Computed values

[DFT-r2SCAN] hexagonal La3RuGa3Ge2 [P-62m]: avg. Im ε_inter for λ from 800 to 2500 nm = 20
[DFT-r2SCAN] monoclinic Mg2Ag3Au4 [C2/m]: avg. Im ε_inter for λ from 800 to 2500 nm = 43
[DFT-r2SCAN] Zr2RuB6 [Pbam]: avg. Im ε_inter for λ from 800 to 2500 nm = 42
[DFT-r2SCAN] monoclinic Ca2HfTiP4 [P2/m]: avg. Im ε_inter for λ from 800 to 2500 nm = 14
[r2SCAN+rVV10] tetragonal LaMgSb2 [P4/nmm]: avg. Im ε_inter for λ from 800 to 2500 nm = 19
[DFT-r2SCAN] tetragonal CaNb2Al4 [I4/mmm]: avg. Im ε_inter for λ from 800 to 2500 nm = 30